USb2O6 (C2/m) by r²SCAN+rVV10 => rigidity modulus 39.0 GPa, Young's modulus (Y) 92.5 GPa, Poisson's ratio ν 0.18, mass per unit volume 7.26 g/cm^3, modulus of hydrostatic compression 41.8 GPa, universal elastic anisotropy (AU) 2.5
phoenicochroite (basic lead chromate) by DFT (r2SCAN) => rigidity modulus 13.8 GPa, Young's modulus (Y) 37.2 GPa, Poisson's ratio ν 0.35, mass per unit volume 6.98 g/cm^3, modulus of hydrostatic compression 39.8 GPa, universal elastic anisotropy (AU) 6.5; vs expt.: density 7.01 g/cm³ (phoenicochroite)
lanthanum diarsenide (P21/c, No. 14) by DFT (r2SCAN) => rigidity modulus 40 GPa, Young's modulus (Y) 99 GPa
Y3Pt2Sn3 (Cmcm, No. 63) by DFT (r2SCAN) => rigidity modulus 49.0 GPa, Young's modulus (Y) 126 GPa, Poisson's ratio ν 0.29, mass per unit volume 8.99 g/cm^3, modulus of hydrostatic compression 99.6 GPa, universal elastic anisotropy (AU) 0.14
NaCa3Bi3 (R3c) by DFT (PBEsol) => rigidity modulus 7 GPa, Young's modulus (Y) 21 GPa
W2Be3Si (P63/mmc) by DFT (r2SCAN) => rigidity modulus 171 GPa, Young's modulus (Y) 415 GPa
MgPtGa4 (Cmcm, No. 63) by DFT (r2SCAN) => rigidity modulus 29.1 GPa, Young's modulus (Y) 78.4 GPa, Poisson's ratio ν 0.35, mass per unit volume 7.86 g/cm^3, modulus of hydrostatic compression 83.5 GPa, universal elastic anisotropy (AU) 1.8
ytterbium hexaboride (Pm-3m, No. 221) by DFT (r2SCAN) => rigidity modulus 89.7 GPa, Young's modulus (Y) 227 GPa, Poisson's ratio ν 0.26, mass per unit volume 5.69 g/cm^3, modulus of hydrostatic compression 161 GPa, universal elastic anisotropy (AU) 4.3; vs expt.: density 5.556 g/cm³ (300 K, X-ray), bulk modulus 166 GPa (single crystal, 200 K, ultrasonic)
skutterudite Sn3Ir2Te3 (R-3, No. 148) by r²SCAN+rVV10 => rigidity modulus 59 GPa, Young's modulus (Y) 147 GPa
Al3AsS3 (Pmn21, No. 31) by r²SCAN+rVV10 => rigidity modulus 27 GPa, Young's modulus (Y) 66 GPa
paraelectric hexagonal yttrium manganite by r²SCAN+U => rigidity modulus 78.1 GPa, Young's modulus (Y) 203 GPa, Poisson's ratio ν 0.30, mass per unit volume 5.10 g/cm^3, modulus of hydrostatic compression 171 GPa, universal elastic anisotropy (AU) 0.32; vs expt.: YMnO3 (hexagonal, P63cm): density 5.14 g/cm³ (single crystal)
indium vanadate-I by DFT (r2SCAN) => rigidity modulus 41 GPa, Young's modulus (Y) 113 GPa